Calculated properties

According to r²SCAN+rVV10, mercury cadmium telluride (HgCdTe2) (space group I-42d, No. 122) has a phonon contribution to the entropy (T = 50 K) of 53.2 J/(mol K), a phonon contribution to the entropy (T = 100 K) of 102.8 J/(mol K), a phonon contribution to the entropy (T = 200 K) of 165.6 J/(mol K), a phonon contribution to the entropy (T = 298 K) of 204.4 J/(mol K), a phonon contribution to the entropy (T = 600 K) of 273.2 J/(mol K) and a phonon contribution to the entropy (T = 1000 K) of 324.0 J/(mol K). At the DFT (r2SCAN) level, Pd2Ag5Au2 intermetallic (space group P-1, No. 2) shows an energy above the ground-state hull of 8 meV/atom, a cohesive energy of 3.36 eV per atom, a DOS(E_F) of 0.27 per eV per atom, a γ_band of 5.85 mJ/(mol K²), a crystal density of 12.65 g/cm^3 and an E_form (SOC) of -0.098 eV per atom. At the DFT (r2SCAN) level, LaZnGa4 (space group P6/mmm) shows an energy above the ground-state hull of 92 meV/atom, a cohesive energy of 3.19 eV per atom, a DOS(E_F) of 0.32 per eV per atom, a γ_band of 4.56 mJ/(mol K²) and a crystal density of 6.80 g/cm^3. According to DFT (r2SCAN), La2YRh4Sn3 intermetallic (space group P-4m2, No. 115) has an energy above the ground-state hull of 52 meV/atom, a cohesive energy of 5.19 eV per atom, a DOS(E_F) of 0.60 per eV per atom, a γ_band of 14.1 mJ/(mol K²), a crystal density of 8.39 g/cm^3 and an E_form (SOC) of -0.838 eV per atom. At the DFT (r2SCAN) level, Ag2HgSiSeS3 (space group Cm, No. 8) shows a phonon contribution to the entropy (T = 50 K) of 73.6 J/(mol K), a phonon contribution to the entropy (T = 100 K) of 142.4 J/(mol K), a phonon contribution to the entropy (T = 200 K) of 243.2 J/(mol K), a phonon contribution to the entropy (T = 298 K) of 312.8 J/(mol K), a phonon contribution to the entropy (T = 600 K) of 444.8 J/(mol K) and a phonon contribution to the entropy (T = 1000 K) of 545.6 J/(mol K). According to r²SCAN+rVV10, NH4NaPO3F·H2O (space group Pc) has a phonon contribution to the entropy (T = 50 K) of 17 J/(mol K), a phonon contribution to the entropy (T = 100 K) of 57 J/(mol K), a phonon contribution to the entropy (T = 200 K) of 134 J/(mol K), a phonon contribution to the entropy (T = 298 K) of 199 J/(mol K), a phonon contribution to the entropy (T = 600 K) of 346 J/(mol K) and a phonon contribution to the entropy (T = 1000 K) of 480 J/(mol K). At the PBEsol+DMFT level, iron lead germanide (Fe3PbGe2) (space group P-6m2, No. 187) shows an electronic specific-heat coefficient γ of 186.30 mJ/(mol K²). According to PBEsol+DMFT, Co3RuPtNi3 (space group Fmmm) has an electronic specific-heat coefficient γ of 111.68 mJ/(mol K²). At the DFT (r2SCAN) level, CoAg3Zn4 intermetallic (space group P4/mmm, No. 123) shows an energy above the ground-state hull of 38 meV/atom, a cohesive energy of 2.42 eV per atom, a DOS(E_F) of 0.25 per eV per atom, a γ_band of 4.72 mJ/(mol K²) and a crystal density of 9.12 g/cm^3. According to DFT (r2SCAN), silver zinc rhodium fluoride (AgZnRhF6) (space group P-31c, No. 163) has a phonon contribution to the entropy (T = 50 K) of 29.7 J/(mol K), a phonon contribution to the entropy (T = 100 K) of 80.1 J/(mol K), a phonon contribution to the entropy (T = 200 K) of 171.9 J/(mol K), a phonon contribution to the entropy (T = 298 K) of 243.9 J/(mol K), a phonon contribution to the entropy (T = 600 K) of 387.0 J/(mol K) and a phonon contribution to the entropy (T = 1000 K) of 498.6 J/(mol K). According to DFT (r2SCAN), Ba2SrCu2 intermetallic (space group P4/mbm, No. 127) has an energy above the ground-state hull of 96 meV/atom, a cohesive energy of 2.68 eV per atom, a DOS(E_F) of 0.51 per eV per atom, a γ_band of 6.05 mJ/(mol K²) and a crystal density of 4.58 g/cm^3. According to r²SCAN+U, strontium manganese ruthenium oxide (Sr2MnRuO6) (space group I4/m, No. 87) has an energy above the ground-state hull of 0.0 meV/atom, a DOS(E_F) of 0.07 per eV per atom, a γ_band of 1.6 mJ/(mol K²) and a crystal density of 5.91 g/cm^3. According to DFT (r2SCAN), PdZn2 intermetallic (space group C2/c, No. 15) has an energy above the ground-state hull of 6 meV/atom, a cohesive energy of 2.79 eV per atom, a DOS(E_F) of 0.25 per eV per atom, a γ_band of 1.77 mJ/(mol K²) and a crystal density of 9.38 g/cm^3. According to DFT (r2SCAN), Ti5Si2Te2 (space group Cmce, No. 64) has an energy above the ground-state hull of 37 meV/atom, a cohesive energy of 4.93 eV per atom, a DOS(E_F) of 0.45 per eV per atom, a γ_band of 9.45 mJ/(mol K²), a crystal density of 5.76 g/cm^3 and an E_form (SOC) of -0.780 eV per atom. At the r²SCAN+rVV10 level, Sr6SbSe4 (space group Cmcm) shows an energy above the ground-state hull of 45 meV/atom, a cohesive energy of 4.29 eV per atom, a DOS(E_F) of 0.02 per eV per atom, a γ_band of 0.6 mJ/(mol K²), a crystal density of 4.41 g/cm^3 and an E_form (SOC) of -1.987 eV per atom. At the DFT (r2SCAN) level, Mg3Ir2Al intermetallic (space group Fd-3m, No. 227) shows an energy above the ground-state hull of 0.0 meV/atom, a cohesive energy of 4.43 eV per atom, a DOS(E_F) of 0.28 per eV per atom, a γ_band of 3.90 mJ/(mol K²), a crystal density of 8.01 g/cm^3 and an E_form (SOC) of -0.580 eV per atom.